First-principles data

formula, symmetry, functional, longest distance from Zr to its first shell of neighbours [Å]
ordered Zr₀.₅Ti₁.₅B, P1̄, r2SCAN, 2.540